Computed values

Na(110)–N-terminated Ti$_3$AlN(001) interface by r2SCAN+rVV10 → work of separation 0.87 J/m², work of adhesion (at most twice the metal's surface energy) 0.53 J/m², contact angle 0 degrees, spacing 2.54 Å
Cmc21 Si2N2O(110) on R-3m RbErS2(10-14) by r2SCAN+rVV10 → work of separation 1.06 J/m², shortest distance across 2.18 Å, interface dipole 1.74 eV
hexagonal WN(0001)/hexagonal Co(0001) interface by r2SCAN+rVV10 → work of separation 5.78 J/m², shortest distance across 2.41 Å, contact potential 0.20 eV
cubic Fe(110)/tetragonal PdHg(111) interface by r2SCAN+rVV10 → work of separation 3.11 J/m², shortest distance across 2.38 Å, contact potential 0.533 eV
cubic InAs(110)/tetragonal GeO$_2$(110) interface by r2SCAN+rVV10 → work of separation 1.12 J/m², shortest distance across 2.17 Å, interface dipole -1.44 eV
cubic CaF$_2$(110)/cubic YNiBi(110) interface by r2SCAN+rVV10 → work of separation 0.840 J/m², shortest distance across 2.22 Å, interface dipole -1.78 eV
P-6m2 LiPd(10-11) on Pnma SrV2O6(001) by r2SCAN+rVV10 (remark: this method failed a lab check: work of separation) → work of separation 1.34 J/m²
cubic MgAg(100)/cubic Cu(100) interface, fit 4 by r2SCAN+rVV10 → work of separation 2.43 J/m², shortest distance across 2.48 Å, contact potential -0.329 eV
tetragonal InGaAs$_2$(100) [zincblende (110)]/hexagonal Ba$_4$Ta$_2$O$_9$(10$\bar{1}$0) interface by r2SCAN+rVV10 → work of separation 0.694 J/m², shortest distance across 2.14 Å, interface dipole 1.97 eV
Au(001)–AlF$_3$(01$\bar{1}$2) interface by r2SCAN+rVV10 (remark: this method failed a lab check: a work of adhesion's change between two substrates) → work of separation 0.340 J/m², work of adhesion (at most twice the metal's surface energy) 0.344 J/m², contact angle 139 degrees
orthorhombic MgTe$_2$O$_5$(110)/tetragonal CdSiAs$_2$(101) interface by r2SCAN+rVV10 → work of separation 0.39 J/m², shortest distance across 2.31 Å, interface dipole -0.15 eV
tetragonal TaMoN(001)/orthorhombic PtSi(100) interface by r2SCAN+rVV10 → work of separation 2.28 J/m², shortest distance across 1.87 Å, contact potential -2.43 eV
trigonal CaI$_2$(0001)/hexagonal MoSe$_2$(0001) interface by r2SCAN+rVV10 → work of separation 0.214 J/m², shortest distance across 3.79 Å, interface dipole -0.0940 eV
Fd-3m La2Zr2O7(110) on Pm-3m K3AuO(110) by r2SCAN+rVV10 → work of separation 0.991 J/m², shortest distance across 2.12 Å, interface dipole 1.23 eV
Pnnm PtO2(110) on Pm-3m LaAlO3(110) by r2SCAN+rVV10 → work of separation 2.16 J/m², shortest distance across 2.01 Å, interface dipole 2.05 eV
TiSi$_2$(010) [Fddd]/cubic PbSe(110) interface by r2SCAN+rVV10 (remark: this method failed a lab check: work of separation) → work of separation 1.10 J/m²
cubic BaTe(100)/tetragonal Cu$_2$ZnSnS$_4$(100) interface by r2SCAN+rVV10 → work of separation 0.458 J/m², shortest distance across 2.51 Å, interface dipole -1.38 eV
cubic GaP(110)/cubic SrTiO$_3$(110) interface by r2SCAN+rVV10 → work of separation 1.26 J/m², shortest distance across 1.97 Å, interface dipole 1.72 eV
cubic Nb$_3$Te(100)/hexagonal Ti$_2$InN(0001) interface, fit 2 by r2SCAN+rVV10 → work of separation 3.78 J/m², shortest distance across 2.78 Å, contact potential -0.987 eV
Fm-3m Al(100) on Fm-3m VN(100) by r2SCAN+rVV10 → work of separation 1.96 J/m², shortest distance across 1.94 Å, contact potential 0.706 eV
Fm-3m Pd(111) on P63/mmc Hf(0001) by r2SCAN+rVV10 → work of separation 5.63 J/m², shortest distance across 2.46 Å, contact potential 0.707 eV
Pm-3m ScPd3(100) on P-3m1 CaMg2Sb2(0001) by r2SCAN+rVV10 (remark: this method failed a lab check: work of separation) → work of separation 2.08 J/m²
Cu(001) on AlF3(10−10) (rhombohedral trifluoride structure) by r2SCAN+rVV10 (remark: this method failed a lab check: a work of adhesion's change between two substrates) → work of separation 0.23 J/m², work of adhesion (at most twice the metal's surface energy) 0.23 J/m², contact angle 153 degrees
hexagonal V$_2$AlC(0001)/orthorhombic Sb$_2$S$_3$(101) interface by r2SCAN+rVV10 (remark: this method failed a lab check: work of separation) → work of separation 3.23 J/m²